Computed values

Compound; Symmetry; Method; Remark; Result
Rb2BeSiO4; No. 216; LDA; -; net magnetic moment 0.00 μB per formula unit
IrCo7Ni2; No. 12; r²SCAN; -; net moment per formula unit 14.71 μB
LiY3SiSe6S; No. 173; r²SCAN; -; net moment 0.00 μB per formula unit
BaSeF6; No. 166; r²SCAN+rVV10; -; magnetic moment 0.00 μB/formula unit
EuIr2Si2; I4/mmm; rev-vdW-DF2; -; net magnetic moment 6.74 μB/formula unit
silver tantalate; No. 167; r²SCAN; -; magnetic moment per formula unit 0.00 μB
Zr4Ni5Sn4; P-43m; r²SCAN; the magnetic order is undecided; magnetic moment per formula unit 0.24 μB
tantalum dioxide fluoride; No. 9; r²SCAN; -; total magnetic moment 0.00 μB/formula unit